Simulation summary

magnesium tetrachloroaluminate (MgAl2Cl8) (space group C2/c, no. 15) | r²SCAN+rVV10 | bulk modulus divided by modulus of rigidity 1.74 | longitudinal wave velocity 3.12 km s⁻¹ | shear sound velocity 1.78 km s⁻¹ | Debye-averaged speed of sound 1.98 km s⁻¹ | Θ_D 201 K | theoretical minimum κ_L 0.43 W m-1 K-1
AsCrO5Zn (space group Pnma, no. 62) | r²SCAN+U | bulk modulus divided by modulus of rigidity 1.85 | longitudinal wave velocity 5.21 km s⁻¹ | shear sound velocity 2.92 km s⁻¹ | Debye-averaged speed of sound 3.25 km s⁻¹ | Θ_D 424 K | theoretical minimum κ_L 1.2 W m-1 K-1
BaCr(AsO4)2 (space group C2/m) | r²SCAN+U | bulk modulus divided by modulus of rigidity 1.52 | longitudinal wave velocity 5.16 km s⁻¹ | shear sound velocity 3.06 km s⁻¹ | Debye-averaged speed of sound 3.38 km s⁻¹ | Θ_D 417 K | theoretical minimum κ_L 1.1 W m-1 K-1
La3S2Se (space group Immm, no. 71) | r²SCAN+rVV10 (remark: metallic, and in good metals electrons carry most of the heat) | bulk modulus divided by modulus of rigidity 2.11 | longitudinal wave velocity 4.79 km s⁻¹ | shear sound velocity 2.58 km s⁻¹ | Debye-averaged speed of sound 2.88 km s⁻¹ | Θ_D 289 K | theoretical minimum κ_L 0.63 W m-1 K-1
MgO10V4 (space group Amm2, no. 38) | r²SCAN+U | bulk modulus divided by modulus of rigidity 3.35 | longitudinal wave velocity 5.92 km s⁻¹ | shear sound velocity 2.74 km s⁻¹ | Debye-averaged speed of sound 3.08 km s⁻¹ | Θ_D 385 K | theoretical minimum κ_L 1.1 W m-1 K-1
Al2BaGe2O8 (space group C2/c, no. 15) | r2SCAN | bulk modulus divided by modulus of rigidity 2.55 | longitudinal wave velocity 5.58 km s⁻¹ | shear sound velocity 2.83 km s⁻¹ | Debye-averaged speed of sound 3.17 km s⁻¹ | Θ_D 381 K | theoretical minimum κ_L 1.0 W m-1 K-1
Ag2GeMnTe4 (space group Pmn21, no. 31) | r²SCAN+rVV10 | bulk modulus divided by modulus of rigidity 3.42 | longitudinal wave velocity 3.27 km s⁻¹ | shear sound velocity 1.50 km s⁻¹ | Debye-averaged speed of sound 1.69 km s⁻¹ | Θ_D 161 K | theoretical minimum κ_L 0.36 W m-1 K-1
C14H8S4 (space group Cc) | r²SCAN+rVV10 | bulk modulus divided by modulus of rigidity 1.96 | longitudinal wave velocity 3.45 km s⁻¹ | shear sound velocity 1.90 km s⁻¹ | Debye-averaged speed of sound 2.12 km s⁻¹ | Θ_D 277 K | theoretical minimum κ_L 0.78 W m-1 K-1
Al2Mg3Sr (space group C2/m, no. 12) | r2SCAN (remark: metallic, and in good metals electrons carry most of the heat) | bulk modulus divided by modulus of rigidity 1.64 | longitudinal wave velocity 5.51 km s⁻¹ | shear sound velocity 3.19 km s⁻¹ | Debye-averaged speed of sound 3.54 km s⁻¹ | Θ_D 358 K | theoretical minimum κ_L 0.76 W m-1 K-1
CsMnO12P4 (space group P21, no. 4) | r²SCAN+U | bulk modulus divided by modulus of rigidity 1.51 | longitudinal wave velocity 4.56 km s⁻¹ | shear sound velocity 2.70 km s⁻¹ | Debye-averaged speed of sound 3.00 km s⁻¹ | Θ_D 366 K | theoretical minimum κ_L 0.94 W m-1 K-1
Ba3SrSb2 (space group Immm) | r²SCAN+rVV10 (remark: metallic, and in good metals electrons carry most of the heat) | bulk modulus divided by modulus of rigidity 1.75 | longitudinal wave velocity 3.14 km s⁻¹ | shear sound velocity 1.79 km s⁻¹ | Debye-averaged speed of sound 1.99 km s⁻¹ | Θ_D 171 K | theoretical minimum κ_L 0.31 W m-1 K-1
Ag4Sn3Sr2Zn (space group P-4m2, no. 115) | r2SCAN (remark: metallic, and in good metals electrons carry most of the heat) | bulk modulus divided by modulus of rigidity 3.27 | longitudinal wave velocity 3.39 km s⁻¹ | shear sound velocity 1.58 km s⁻¹ | Debye-averaged speed of sound 1.78 km s⁻¹ | Θ_D 182 K | theoretical minimum κ_L 0.43 W m-1 K-1
BaSrNb2O6 (space group P4/mmm) | r2SCAN (remark: metallic, and in good metals electrons carry most of the heat) | bulk modulus divided by modulus of rigidity 1.98 | longitudinal wave velocity 7.08 km s⁻¹ | shear sound velocity 3.89 km s⁻¹ | Debye-averaged speed of sound 4.33 km s⁻¹ | Θ_D 542 K | theoretical minimum κ_L 1.5 W m-1 K-1
KVO2(HPO4) (space group Pbca) | r2SCAN | bulk modulus divided by modulus of rigidity 1.95 | longitudinal wave velocity 4.35 km s⁻¹ | shear sound velocity 2.40 km s⁻¹ | Debye-averaged speed of sound 2.67 km s⁻¹ | Θ_D 338 K | theoretical minimum κ_L 0.92 W m-1 K-1
NbTe4Ti (space group P2/m, no. 10) | r²SCAN+rVV10 (remark: metallic, and in good metals electrons carry most of the heat) | bulk modulus divided by modulus of rigidity 1.76 | longitudinal wave velocity 2.93 km s⁻¹ | shear sound velocity 1.67 km s⁻¹ | Debye-averaged speed of sound 1.85 km s⁻¹ | Θ_D 182 K | theoretical minimum κ_L 0.38 W m-1 K-1
xenon difluoride (XeF2) (space group I4/mmm, no. 139) | r²SCAN+rVV10 | bulk modulus divided by modulus of rigidity 1.65 | longitudinal wave velocity 2.61 km s⁻¹ | shear sound velocity 1.51 km s⁻¹ | Debye-averaged speed of sound 1.68 km s⁻¹ | Θ_D 183 K | theoretical minimum κ_L 0.42 W m-1 K-1
SrAg6Al6 (space group Immm) | r2SCAN (remark: metallic, and in good metals electrons carry most of the heat) | bulk modulus divided by modulus of rigidity 2.24 | longitudinal wave velocity 4.63 km s⁻¹ | shear sound velocity 2.45 km s⁻¹ | Debye-averaged speed of sound 2.74 km s⁻¹ | Θ_D 311 K | theoretical minimum κ_L 0.77 W m-1 K-1
barium hexafluoroplumbate (BaPbF6) (space group R-3m, no. 166) | r2SCAN | bulk modulus divided by modulus of rigidity 2.50 | longitudinal wave velocity 3.73 km s⁻¹ | shear sound velocity 1.90 km s⁻¹ | Debye-averaged speed of sound 2.13 km s⁻¹ | Θ_D 253 K | theoretical minimum κ_L 0.66 W m-1 K-1
Mg2Na3O6Sb (space group C2/m, no. 12) | r2SCAN | bulk modulus divided by modulus of rigidity 1.40 | longitudinal wave velocity 7.03 km s⁻¹ | shear sound velocity 4.25 km s⁻¹ | Debye-averaged speed of sound 4.70 km s⁻¹ | Θ_D 629 K | theoretical minimum κ_L 1.7 W m-1 K-1
AlHf3 (space group P63/mmc, no. 194) | r2SCAN (remark: metallic, and in good metals electrons carry most of the heat) | bulk modulus divided by modulus of rigidity 1.85 | longitudinal wave velocity 4.11 km s⁻¹ | shear sound velocity 2.30 km s⁻¹ | Debye-averaged speed of sound 2.56 km s⁻¹ | Θ_D 280 K | theoretical minimum κ_L 0.65 W m-1 K-1
As3Ba2Zn2 (space group C2/m, no. 12) | r²SCAN+rVV10 | bulk modulus divided by modulus of rigidity 1.52 | longitudinal wave velocity 4.09 km s⁻¹ | shear sound velocity 2.42 km s⁻¹ | Debye-averaged speed of sound 2.68 km s⁻¹ | Θ_D 269 K | theoretical minimum κ_L 0.56 W m-1 K-1
CuInO3SSr2 (space group P4/nmm, no. 129) | r2SCAN | bulk modulus divided by modulus of rigidity 2.39 | longitudinal wave velocity 5.12 km s⁻¹ | shear sound velocity 2.65 km s⁻¹ | Debye-averaged speed of sound 2.97 km s⁻¹ | Θ_D 349 K | theoretical minimum κ_L 0.90 W m-1 K-1
Ru2Si2Sr (space group Fddd, no. 70) | r2SCAN (remark: metallic, and in good metals electrons carry most of the heat) | bulk modulus divided by modulus of rigidity 2.45 | longitudinal wave velocity 5.55 km s⁻¹ | shear sound velocity 2.85 km s⁻¹ | Debye-averaged speed of sound 3.19 km s⁻¹ | Θ_D 354 K | theoretical minimum κ_L 0.87 W m-1 K-1
CuGdO2 (space group R-3m, no. 166) | r2SCAN | bulk modulus divided by modulus of rigidity 3.77 | longitudinal wave velocity 5.04 km s⁻¹ | shear sound velocity 2.23 km s⁻¹ | Debye-averaged speed of sound 2.52 km s⁻¹ | Θ_D 297 K | theoretical minimum κ_L 0.83 W m-1 K-1
BaMoO3 (space group C2221) | r²SCAN+U | bulk modulus divided by modulus of rigidity 2.06 | longitudinal wave velocity 5.01 km s⁻¹ | shear sound velocity 2.72 km s⁻¹ | Debye-averaged speed of sound 3.03 km s⁻¹ | Θ_D 371 K | theoretical minimum κ_L 0.98 W m-1 K-1
CuIn5Sc (space group P4/mmm, no. 123) | r2SCAN (remark: metallic, and in good metals electrons carry most of the heat) | bulk modulus divided by modulus of rigidity 3.72 | longitudinal wave velocity 3.50 km s⁻¹ | shear sound velocity 1.56 km s⁻¹ | Debye-averaged speed of sound 1.75 km s⁻¹ | Θ_D 186 K | theoretical minimum κ_L 0.47 W m-1 K-1